Calculated properties

[r2SCAN meta-GGA] type-VIII clathrate Si: average Bader volume per Si atom = 21.6 Å³
[r2SCAN meta-GGA] Cr3Te2S2 (C2/m): average Bader volume per Cr atom = 11.4 Å³, average Bader volume per Te atom = 33.6 Å³, average Bader volume per S atom = 24.6 Å³